DFT results

Within r²SCAN+U, CrF$_{6}$KMg (P$\bar{3}$1c) is found to have a magnitude of the Mg quadrupole coupling constant of 2.87 MHz, a highest-frequency Mg NQR line of 0.860 MHz, a V$_{zz}$ at the Cr nucleus of 0.75 ×10²¹ V/m², an asymmetry parameter η of the Cr EFG tensor of 0.00, a magnitude of the Cr quadrupole coupling constant of 2.72 MHz and a highest-frequency Cr NQR line of 1.36 MHz. Fe$_{2}$Ni$_{2}$W (C2/m) was studied in r2SCAN, where its magnitude of the Ni quadrupole coupling constant equals 6.53 MHz and its highest-frequency Ni NQR line equals 3.31 MHz. GeHgRbSe$_{3}$ (C2/m) was studied in r²SCAN+rVV10, where its magnitude of the Ge quadrupole coupling constant equals 32.3 MHz and its highest-frequency Ge NQR line equals 5.32 MHz. F$_{6}$GdV (Fm$\bar{3}$m) was studied in r²SCAN+U, where its magnitude of the V quadrupole coupling constant equals 10.7 MHz, its highest-frequency V NQR line equals 2.29 MHz, its V$_{zz}$ at the F nucleus equals 7.57 ×10²¹ V/m² and its asymmetry parameter η of the F EFG tensor equals 0.23. Ca$_{2}$Ga$_{7}$Ge (P$\bar{4}$m2) was studied in r2SCAN, where its magnitude of the Ge quadrupole coupling constant equals 40.4 MHz and its highest-frequency Ge NQR line equals 6.73 MHz. Within r2SCAN, LiRbS$_{2}$Zn (I$\bar{4}$m2) is found to have a magnitude of the Li quadrupole coupling constant of 0.033 MHz, a highest-frequency Li NQR line of 0.017 MHz, a V$_{zz}$ at the Zn nucleus of 2.05 ×10²¹ V/m², an asymmetry parameter η of the Zn EFG tensor of 0.00, a magnitude of the Zn quadrupole coupling constant of 6.05 MHz and a highest-frequency Zn NQR line of 1.81 MHz. Within r2SCAN, Nb3Ni2Si (Fd-3m) is found to have a magnitude of the Ni quadrupole coupling constant of 2.97 MHz, a highest-frequency Ni NQR line of 1.48 MHz, a V$_{zz}$ at the Si nucleus of 0.79 ×10²¹ V/m² and an asymmetry parameter η of the Si EFG tensor of 0.00. Within r2SCAN, Nb2V2W3 (C2/m) is found to have a magnitude of the V quadrupole coupling constant of 0.368 MHz and a highest-frequency V NQR line of 0.078 MHz. Within r²SCAN+U, Rb<sub>2</sub>Cr<sub>3</sub>MoF<sub>12</sub> (C2/m) is found to have a magnitude of the Mo quadrupole coupling constant of 4.43 MHz and a highest-frequency Mo NQR line of 1.23 MHz. Mg$_{2}$Pt$_{9}$Ti (P4/mmm) was studied in r2SCAN, where its magnitude of the Ti quadrupole coupling constant equals 2.06 MHz and its highest-frequency Ti NQR line equals 0.442 MHz. Within r²SCAN+rVV10, CsCuGd$_{2}$S$_{3}$Te (Cmcm) is found to have a magnitude of the Gd quadrupole coupling constant of 162 MHz, a highest-frequency Gd NQR line of 87.7 MHz, a V$_{zz}$ at the Cu nucleus of -2.33 ×10²¹ V/m², an asymmetry parameter η of the Cu EFG tensor of 0.19, a magnitude of the Cu quadrupole coupling constant of 12.4 MHz and a highest-frequency Cu NQR line of 6.22 MHz. Within r2SCAN, Cr$_{3}$MnTi$_{2}$ (R$\bar{3}$m) is found to have a magnitude of the Cr quadrupole coupling constant of 3.85 MHz, a highest-frequency Cr NQR line of 1.97 MHz, a V$_{zz}$ at the Mn nucleus of -1.86 ×10²¹ V/m², an asymmetry parameter η of the Mn EFG tensor of 0.00, a magnitude of the Mn quadrupole coupling constant of 14.9 MHz and a highest-frequency Mn NQR line of 4.46 MHz.